DFT results

crystal, space group, theory, result
Mg3Se2Te, Imm2, PET-MAD-S 1.6 (machine-learned potential), unit-cell volume (Z = 2) 343.8 Å³
Ba8PdPt3, R-3m, r2SCAN+rVV10, "unit-cell volume (hexagonal axes, 36 atoms) 1601 Å³"
SrNiGe3, I4mm, r2SCAN, unit-cell volume (Z = 2) 189.9 Å³
Cs2MnCo2O4, Cc, PBE+U, unit-cell volume 636.5 Å³; number of formula units Z 4
zinc orthostannate, Cmmm, r2SCAN, unit-cell volume 163.7 Å³; number of formula units Z 2; volume per atom 11.69 Å³
chalcopyrite magnesium silicon arsenide, -, LDA, unit-cell volume (16 atoms) 364.5 Å³; volume per atom 22.78 Å³
Cs2K2ZnP2, R-3m, PBEsol, unit-cell volume (hexagonal axes) 780.4 Å³; number of atoms in the cell 21; volume per atom 37.16 Å³
Zn2SSe, R-3m, PBEsol, unit-cell volume (hexagonal axes) 204.8 Å³; number of formula units Z 3
Ge11Si3, Cm, PBEsol, unit-cell volume (Z = 2) 619.6 Å³
pyrite-type rhodium ditelluride, -, r2SCAN+rVV10, unit-cell volume 270.8 Å³; number of atoms in the cell 12
ordered Pt3In0.5Al0.5, P4/mmm, SG4, unit-cell volume (8 atoms) 121.5 Å³
YBi3S6, P21/m, r2SCAN+rVV10, unit-cell volume (20 atoms) 501.0 Å³
TaNi5, C2/m, r2SCAN, unit-cell volume 137.8 Å³; number of formula units Z 2
ordered Ba0.5Sr0.5Hf0.5Ti0.5O3, F-43m, PBE, unit-cell volume (40 atoms) 544.9 Å³
PbCuO2, P-3m1, r2SCAN+U+rVV10, unit-cell volume 201.7 Å³; number of formula units Z 3
YNiIn, C2/m, PET-OMat-S (machine-learned potential), unit-cell volume 251.0 Å³; number of atoms in the cell 12; volume per atom 20.92 Å³